DFT results

According to PBE+D3(BJ), ZnGeN2 in R3m has a unit-cell volume (hexagonal axes) of 142.1 Å³ and a number of formula units Z of 3.
According to MACE-MPA-0 (machine-learned potential), HfTh3Pd12 in P-3m1 has a unit-cell volume of 289.0 Å³, a number of atoms in the cell of 16 and a volume per atom of 18.06 Å³.
According to r2SCAN, Zr3Sn8O22 in #2 has a unit cell volume (66 atoms) of 796.6 Å³.
According to r2SCAN, HfZrN2 in #166 has a cell volume (hexagonal axes) of 142.0 Å³, a number of formula units Z of 3 and a volume per atom of 11.83 Å³.
According to PET-OMat-S (machine-learned potential), PtIn2 in #140 has a conventional cell volume of 253.5 Å³, a number of atoms in the cell of 12 and a volume per atom of 21.12 Å³.
According to PBEsol, Mo3MnSn2C2 in #156 has a conventional cell volume (Z = 1) of 110.5 Å³.
According to rev-vdW-DF2, BaLi2SiTe3Se in #8 has a unit cell volume (Z = 2) of 482.8 Å³.
At the LDA level, Ag2CuRu in P4mm shows a volume of the unit cell (4 atoms) of 56.35 Å³.
At the r2SCAN level, Mg2Cd2Te3Se in C2 shows a unit-cell volume of 521.9 Å³ and a number of formula units Z of 2.
According to BEEF-vdW, Hf3PdCoNiAl3 in #174 has a unit-cell volume (9 atoms) of 146.6 Å³.
At the PBE level, BaRh2Si2 in #139 shows a unit-cell volume of 207.0 Å³ and a number of formula units Z of 2.
According to PBE+U, LiPtNiF6 in #102 has a unit cell volume (18 atoms) of 214.6 Å³.
According to r2SCAN, Fe3Cr3W8N16 in #166 has a cell volume (hexagonal axes, Z = 3) of 909.0 Å³.
At the PBE level, AgBi3Te3S2 in #11 shows a unit-cell volume (Z = 2) of 549.2 Å³ and a volume per atom of 30.51 Å³.
According to revPBE, half-Heusler ErPdBi has a volume of the conventional unit cell of 305.9 Å³ and a number of formula units Z of 4.
According to SevenNet-l3i5 (machine-learned potential), Pb2ZrTiO6 in #99 has a conventional cell volume of 143.8 Å³ and a number of atoms in the cell of 10.
At the r2SCAN level, Lu7AgGe4O20 in #2 shows a cell volume of 855.7 Å³ and a number of atoms in the cell of 64.
At the r2SCAN level, Ir8FeCo in #65 shows a volume of the conventional unit cell of 276.4 Å³ and a number of atoms in the cell of 20.
According to r2SCAN, Ba2Ca3Zn2 in Cmmm has a unit cell volume (14 atoms) of 520.8 Å³.
At the PBEsol level, SrAl2Te4 in #125 shows a volume of the conventional unit cell of 446.5 Å³ and a number of atoms in the cell of 14.
According to LAK, ordered PbS0.5Se0.5 in #129 has a unit cell volume of 237.9 Å³ and a number of atoms in the cell of 8.
According to PBEsol, Pt3CoGeSi3 in #6 has a volume of the unit cell of 114.3 Å³, a number of formula units Z of 1 and a volume per atom of 14.29 Å³.
According to r2SCAN+rVV10, Al4GeSiTe2 in #156 has a unit cell volume (8 atoms) of 209.1 Å³.
According to r2SCAN, Na2H2ClF3 in #6 has a conventional cell volume (Z = 1) of 112.4 Å³.